Within DFT (r2SCAN), tetragonal Ge2Pd7Sb (I4/mmm, no. 139) is found to have an E_above_hull of 35 meV atom⁻¹, a cohesive energy per atom of 4.35 eV/atom, a DOS at the Fermi level of 0.37 per eV per atom, an unenhanced Sommerfeld coefficient γ of 8.6 mJ/(mol K²), a mass density of 10.31 g/cc and a formation energy with SOC of -0.444 eV/atom.
hexagonal CoGeMg2 (P63/mmc, no. 194) was studied in DFT (r2SCAN), where its E_above_hull equals 139 meV atom⁻¹, its cohesive energy per atom equals 3.13 eV/atom, its DOS at the Fermi level equals 0.27 per eV per atom, its unenhanced Sommerfeld coefficient γ equals 2.56 mJ/(mol K²) and its mass density equals 4.62 g/cc.
tetragonal AlGa8Sc2 (P4/mmm, no. 123) was studied in DFT (r2SCAN), where its E_above_hull equals 62 meV atom⁻¹, its cohesive energy per atom equals 3.43 eV/atom, its DOS at the Fermi level equals 0.29 per eV per atom, its unenhanced Sommerfeld coefficient γ equals 7.6 mJ/(mol K²) and its mass density equals 5.80 g/cc.
orthorhombic CNb3 (Pmmn, no. 59) was studied in DFT (r2SCAN), where its E_above_hull equals 81 meV atom⁻¹, its cohesive energy per atom equals 7.09 eV/atom, its DOS at the Fermi level equals 0.46 per eV per atom, its unenhanced Sommerfeld coefficient γ equals 4.40 mJ/(mol K²) and its mass density equals 7.89 g/cc.
Within r2SCAN+U, cubic Cu3O12Rh4Sr (Im-3, no. 204) is found to have an E_above_hull of 17 meV atom⁻¹, a DOS at the Fermi level of 0.36 per eV per atom, an unenhanced Sommerfeld coefficient γ of 17.0 mJ/(mol K²) and a mass density of 7.05 g/cc.
Within DFT (r2SCAN), hexagonal FeS2Ti6 (P-62m, no. 189) is found to have an E_above_hull of 83 meV atom⁻¹, a cohesive energy per atom of 5.08 eV/atom, a DOS at the Fermi level of 0.68 per eV per atom, an unenhanced Sommerfeld coefficient γ of 14.40 mJ/(mol K²) and a mass density of 5.21 g/cc.
Sc6AgZn5 (Cmmm) was studied in DFT (r2SCAN), where its E_above_hull equals 3 meV atom⁻¹, its cohesive energy per atom equals 3.25 eV/atom, its DOS at the Fermi level equals 0.73 per eV per atom, its unenhanced Sommerfeld coefficient γ equals 20.8 mJ/(mol K²) and its mass density equals 5.20 g/cc.
Within DFT (r2SCAN), orthorhombic GaHo (Cmcm, no. 63) is found to have an E_above_hull of 0.0 meV atom⁻¹, a DOS at the Fermi level of 0.54 per eV per atom, an unenhanced Sommerfeld coefficient γ of 2.56 mJ/(mol K²), a mass density of 8.38 g/cc and a total magnetic moment μ_tot excluding 4f electrons of 0.23 μB per formula unit.